Compound & Space group & Theory & Result \\
\hline
CoZnTe$_{2}$ & R3m & DFT (PBEsol) & conventional cell volume (hexagonal axes) 300.3 Å³; number of formula units Z 3 \\
AlGa$_{3}$N$_{2}$PAs & Cm & SevenNet-l3i5 (machine-learned potential) & conventional cell volume (Z = 2) 256.9 Å³ \\
In$_{3}$PAsSb & Cm & DFT (r2SCAN) & conventional cell volume (24 atoms) 710.2 Å³ \\
MoSe2O7 & C2 & r2SCAN+rVV10 & conventional cell volume 297.4 Å³; number of formula units Z 2 \\